## TlDySe2 (R-3m)
r2SCAN+rVV10 results
splitting of the top two valence bands: 1.01 eV

## BaCaNi (C2/m)
r2SCAN+rVV10 results
formation energy from the elements: 0.03 eV per atom

## tetragonal V₅Mo₄Zn (P4/mmm, tetragonal)
r²SCAN results
normalized volume derivative of the magnetic moment, (V/M)(dM/dV): 11.3
bulk modulus B: 194 GPa

## monoclinic CsLiCl₂ (C2/c, monoclinic)
r2SCAN+rVV10 results
principal component of the electric field gradient at the cesium site: 4.96 ×10²¹ V/m²
η of the EFG at Cs: 0.78
magnitude of the Cs quadrupole coupling constant: 0.412 MHz
Cs NQR frequency ν_NQR (highest line): 0.082 MHz
principal component of the electric field gradient at the lithium site: 0.032 ×10²¹ V/m²
η of the EFG at Li: 0.93

## orthorhombic La₃YV₄O₁₆ (C222, orthorhombic), T/K = 600
r²SCAN results
cubic anharmonicity of the forces at classical thermal amplitudes as a percentage of the harmonic term: 19
percent of heat-carrying phonon scattering due to four-phonon processes: 16
percent of lattice heat conduction due to interband phonon tunneling: 23

## monoclinic Mg₂V₄O₉ (C2/c, monoclinic)
r2SCAN+U results
3d-projected local density of states at the Fermi level per eV per vanadium atom: 0.39
2p-projected local density of states at the Fermi level per eV per oxygen atom: 0.050

## GdIr2 (Fd-3m)
AM05 results
magnetic moment: 2.34 μB per atom
experiment: saturation moment per atom = 2.28 μB (cubic Laves)

## W (Im-3m), Mn migration by the vacancy mechanism, bcc, on W's site, paired with a vacancy of W
r²SCAN results
migration barrier in all three dimensions: 1.95 eV
maximum saddle-point energy of jumps in which the solute moves: 1.02 eV
Arrhenius activation energy for diffusion: 5.47 eV
formation energy of a vacancy: 3.67 eV
dopant–vacancy binding energy (positive for a bound pair): 0.15 eV

## hexagonal YPd₂Ga₃(101̄0) (P6/mmm, hexagonal), top layer Pd, then 2 Ga and, on the other side, top layer YGa, then Pd
r²SCAN results
γ_avg: 1.23 J m-2
average isotropic surface stress (positive = tensile): 1.1 N/m

## cubic AgGa₃ (Pm3̄m, cubic)
r²SCAN results
density of electronic states at ε_F: 0.41 per eV per atom

## triclinic NaYbP₂S₆ (P1̄, triclinic)
r²SCAN results
computed band gap with SOC: 0.00 eV

## orthorhombic Hf₂ZrN₄ (Cmcm, orthorhombic), n-type conduction
r2SCAN + spin-orbit coupling results
remark: The undoped crystal's own electrons and holes change the coefficient by 10 μV/K or more up to 10¹⁸ per cm³ at 300 K, up to 10¹⁹ at 600 K and up to 10²⁰ at 900 K, and the second set's often at heavier doping and lower temperature too. Those values hang on the gap, and on giving electrons and holes the same relaxation time. r2SCAN usually makes a gap too narrow. HSE06 gives these bands a gap of 0.72 eV
600 K Seebeck coefficient when doped to 1e+18 carriers per cubic centimeter: -105 uV/K
600 K Seebeck coefficient when doped to 1e+19 carriers per cubic centimeter: -220 uV/K
600 K Seebeck coefficient when doped to 1e+20 carriers per cubic centimeter: -154 uV/K
600 K Seebeck coefficient when doped to 1e+21 carriers per cubic centimeter: -43 uV/K

## hexagonal CuCo₇ (P6̄m2, hexagonal)
r²SCAN results
mean atomic volume: 10.8 Å^3/atom

## tetragonal CoPd₂Pt(100) (P4mm, tetragonal), top layer CoPd, then PdPt
r²SCAN results
WF: 4.46 eV

## orthorhombic La₂GaSbO₇ (Imma, orthorhombic), T/K = 600
r²SCAN results
lattice thermal conductivity along the a axis within a single 100 nm grain: 1.6 W/(m·K)
lattice thermal conductivity along the b axis within a single 100 nm grain: 1.9 W/(m·K)
κ_L ∥ c (within one 100 nm grain): 1.6 W/(m·K)

## amorphous In58Ga24Mg18 oxide
r2SCAN+rVV10 results
remark: a learned potential made the glass; this method failed its lab check; its conductivities tend to be low
k_AF (T = 300 K): 0.802 W/(m·K)
thermal diffusivity coefficient at room temperature: 0.314 mm²/s

## Mg4SnGe (P4/mmm)
r²SCAN results
bulk elastic modulus: 50 GPa

## GaSiTe3 (P-31m), holes
HSE06 + spin-orbit coupling results
300 K Seebeck coefficient when doped to 1e+18 carriers per cubic centimeter: 372 uV/K
300 K Seebeck coefficient when doped to 1e+19 carriers per cubic centimeter: 188 uV/K
300 K Seebeck coefficient when doped to 1e+20 carriers per cubic centimeter: 82 uV/K
300 K Seebeck coefficient when doped to 1e+21 carriers per cubic centimeter: 65 uV/K

## triclinic V₂Te₂O₇F₂ (P1̄, triclinic)
HSE06 results
largest sphere-integrated V moment magnitude: 0.72 μB
largest sphere-integrated O moment magnitude: 0.10 μB

## orthorhombic ScPtCu₂ (Pmmn, orthorhombic)
r²SCAN results
stiffness matrix element C44: 59.2 GPa
stiffness matrix element C55: 27.3 GPa
stiffness matrix element C66: 37.0 GPa

## Ti3VN4 (Cmmm)
r²SCAN results
bulk elastic modulus: 283 GPa

## orthorhombic SrSbF₅ (Pbcm, orthorhombic)
r2SCAN + spin-orbit coupling results
E_g (r2SCAN+SOC): 5.28 eV

## orthorhombic RbCeHgO₃ (Pmmn, orthorhombic)
r²SCAN results
theoretical density: 6.90 g/cc
ΔE vs. competing phases: 57 meV atom⁻¹
cohesive energy per atom: 4.57 eV per atom
DOS at E_F: 0.38 per eV per atom

## rhombohedral CsSmS₂ (R3̄m, rhombohedral), T/K = 300
r2SCAN+rVV10 results
lattice thermal conductivity along the a axis within a single 100 nm grain: 3.0 W/(m·K)
lattice thermal conductivity along the b axis within a single 100 nm grain: 3.0 W/(m·K)
κ_L ∥ c (within one 100 nm grain): 1.7 W/(m·K)